DFT results

According to AFQMC, rhombohedral KGaSbH (No. 160) has a cohesive energy of 2.636 eV atom⁻¹.
At the DFT-r2SCAN level, La4YSc (Cmmm) shows a cohesive energy of 3.94 eV atom⁻¹ and a density of 5.43 g/cc.
At the DFT-r2SCAN level, monoclinic Ce3ONS2 (No. 12) shows a cohesive energy of 6.22 eV atom⁻¹ and a density of 5.59 g/cc.
At the DFT-r2SCAN level, monoclinic Ba8Sr2Ag (No. 12) shows a cohesive energy of 2.13 eV atom⁻¹ and a density of 3.42 g/cc.
According to DFT-r2SCAN, monoclinic Ba2YbAmO6 (No. 12) has a cohesive energy of 5.65 eV atom⁻¹, a density of 8.23 g/cc and a ΔEf with SOC of -3.179 eV atom⁻¹.
According to DFT-r2SCAN, monoclinic Ba2CuIr3O12 (No. 12) has a cohesive energy of 4.83 eV atom⁻¹ and a density of 7.62 g/cc.
According to DFT-r2SCAN, tetragonal ordered Ba0.5Sr1.5Mg (No. 123) has a cohesive energy of 1.83 eV atom⁻¹ and a density of 2.76 g/cc.
At the DFT-r2SCAN level, orthorhombic AgMnNpS4 (No. 74) shows a cohesive energy of 4.32 eV atom⁻¹ and a density of 5.70 g/cc.
According to r2SCAN+rVV10, monoclinic Ba4PdI4 (No. 12) has a cohesive energy of 3.64 eV atom⁻¹ and a density of 4.79 g/cc.
According to r2SCAN+rVV10, orthorhombic NaAgNpSe3 (No. 63) has a cohesive energy of 4.08 eV atom⁻¹, a density of 6.70 g/cc and a ΔEf with SOC of -1.187 eV atom⁻¹.